{"formula": "niobium arsenide", "sg": "Pmmn", "xc": "r²SCAN", "unit-cell volume [Å³]": 348.8, "number of formula units Z": 10}
{"formula": "TiSi", "sg": "Cmmm", "xc": "MACE-MPA-0 (machine-learned potential)", "unit-cell volume (Z = 2) [Å³]": 57.73}
{"formula": "Cs2MgBr4 (cesium magnesium bromide)", "sg": "P2_1/m", "xc": "HSEsol", "unit cell volume [Å³]": 558.9, "number of formula units Z": 2}
{"formula": "B1 titanium carbide", "xc": "revTPSS", "unit cell volume (8 atoms) [Å³]": 80.48}
{"formula": "Pt3SSe5", "sg": "P31m", "xc": "vdW-DF3-opt1", "conventional cell volume (Z = 1) [Å³]": 178.4}
{"formula": "Ta-W compound TaW", "sg": "R-3m", "xc": "GGA-PBE", "volume of the conventional unit cell (hexagonal axes, 6 atoms) [Å³]": 105.6}
{"formula": "Zr3GeO8", "sg": "Pmmm", "xc": "HSE", "unit cell volume (12 atoms) [Å³]": 143.5}
{"formula": "In4PSb3", "sg": "Cm", "xc": "PET-OMAD-S+D3(BJ) (machine-learned potential)", "volume of the unit cell [Å³]": 495.0, "number of formula units Z": 2}
{"formula": "Li3Nb4O12", "sg": "P1", "xc": "r²SCAN", "cell volume V (Z = 1) [Å³]": 215.3}
{"formula": "Zr-Co-Ga compound Zr2CoGa8", "sg": "P4/mmm", "xc": "GGA-PBE", "volume of the conventional unit cell [Å³]": 184.6, "number of formula units Z": 1}
{"formula": "SrPdO3", "sg": "C2/m", "xc": "vdW-DF", "volume of the conventional unit cell (Z = 4) [Å³]": 288.7}
{"formula": "Pt-Rh compound PtRh4", "sg": "I4/m", "xc": "r²SCAN", "unit cell volume (Z = 2) [Å³]": 140.3}